Simulation summary

Q: What does HSE06 give for hexagonal Fe2Si (P-62m, #189)?
A: The calculated electronic band gap is 0.00 eV.

Task: estimate the LDA result for monoclinic Ru3NbO8 (C2/m, #12) (at 10 gigapascals).
Answer: calculated electronic band gap 0.00 eV

Task: estimate the HSE06 result for triclinic GdLiP2S6 (P-1, #2).
Answer: calculated electronic band gap 3.26 eV

Q: What does HSE06 give for the (110) surface of Sn3Se4 (C2/m) (7.6 Å film)?
A: The calculated electronic band gap is 1.02 eV.

Q: What does HSE06 give for orthorhombic CaSr3Se4 (Cmmm, #65)?
A: The calculated electronic band gap is 3.02 eV.

As measured, unstrained MnNi (L1_0, P4/mmm) has a band gap of 0 eV (a metal, no gap).
Q: What does HSE06 give for B2 MnNi (Pm-3m, #221) (uniaxial strain ∥ [110]: -0.8%)?
A: The calculated electronic band gap is 0.00 eV.

When Ga5Gd3O12 (Ia-3d) is measured, the band gap is 5.7 eV (garnet, 298 K).
Task: estimate the HSEsol result for GGG (Ga5Gd3O12).
Answer: calculated electronic band gap 5.23 eV

Q: What does r²SCAN give for cubic Ru4TbP12 (Im-3, #204) (remark: 4f levels left out)?
A: The calculated electronic band gap is 0.00 eV.

Task: estimate the HSE06 result for orthorhombic B6O (Cmcm, #63).
Answer: calculated electronic band gap 2.77 eV

Measurements on Co2Si (Pnma) find a band gap of 0 eV (metallic, no gap).
Task: estimate the PBEsol+DMFT result for Co2Si (Fm-3m).
Answer: calculated electronic band gap 0.00 eV

Task: estimate the HSE06 result for orthorhombic Bi6Sr4O13 (Amm2, #38).
Answer: calculated electronic band gap 3.00 eV

Task: estimate the HSE06 result for trigonal Cd3Pd2 (P-3m1, #164).
Answer: calculated electronic band gap 0.00 eV

Task: estimate the HSE06 result for tetragonal AlCuNiNb (I-4m2, #119).
Answer: calculated electronic band gap 0.00 eV

Q: What does r²SCAN+D3(BJ)-ATM+SOC give for rhombohedral Al2PSb (11-20) (R3m, #160) (4.1 Å thick)?
A: The calculated electronic band gap is 2.04 eV.

Task: estimate the HSE06 result for orthorhombic PdCdCsF5 (Imma, #74).
Answer: calculated electronic band gap 3.08 eV

Task: estimate the r²SCAN result for monoclinic Sc6SbP2S3 (C2/m, #12).
Answer: calculated electronic band gap 0.00 eV

Q: What does HSE06 give for Ba2Bi (P4/nmm)?
A: The calculated electronic band gap is 0.38 eV.

Q: What does r²SCAN give for Sr6Pd2O (P21/c)?
A: The calculated electronic band gap is 0.00 eV.

Q: What does HSE06 give for CaSc2O4 (Pnma)?
A: The calculated electronic band gap is 5.25 eV.

Task: estimate the r²SCAN result for MgRh4Al3 (Cmmm) (+1.5% biaxial strain in the (001) plane, other dimensions held).
Answer: calculated electronic band gap 0.00 eV

Q: What does HISS give for Pb4MgS5 (R-3m)?
A: The calculated electronic band gap is 0.92 eV.

Q: What does HSE06 give for CsCdAlF6 (Imma)?
A: The calculated electronic band gap is 6.82 eV.

Q: What does HSE06 give for monoclinic NaPH2 (C2/c, #15)?
A: The calculated electronic band gap is 3.09 eV.

Q: What does HSE06 give for orthorhombic CuLaCaTe2Se (Cmcm, #63)?
A: The calculated electronic band gap is 1.19 eV.

Q: What does DD-RSH-CAM with spin-orbit coupling give for wurtzite-stannite MgCu2SiSe4?
A: The calculated electronic band gap is 2.75 eV.

Q: What does SCAN+rVV10 give for rhombohedral Sn2Si3Ge5 (R3m, #160)?
A: The calculated electronic band gap is 0.00 eV.

Task: estimate the LDA+SOC result for rhombohedral InBPSb (R3m, #160) (uniaxial strain ∥ [0001]: -1%).
Answer: calculated electronic band gap 0.32 eV

Task: estimate the DD-r²SCANH with spin-orbit coupling result for scheelite WCaO4.
Answer: calculated electronic band gap 6.95 eV

Q: What does r²SCAN give for rhombohedral AuCNS (R3m, #160)?
A: The calculated electronic band gap is 1.42 eV.

Task: estimate the HSE06 result for rhombohedral MgIr3S6O24 (R3, #146).
Answer: calculated electronic band gap 0.59 eV

Task: estimate the HSE06 result for rhombohedral Tl2HgTe (R-3m, #166).
Answer: calculated electronic band gap 0.34 eV

Task: estimate the HSE06 result for triclinic C11H9F3RuS (P-1, #2).
Answer: calculated electronic band gap 5.21 eV